Li$_{2}$FeGe$_{2}$O$_{6}$ (Fdd2)
functional: DFT-r2SCAN
remark: another spin order may be lower
magnetic moment per formula unit: 4.00 μB

Cr2C (Pnnm)
functional: DFT-r2SCAN
magnetic moment: 0.00 μB per formula unit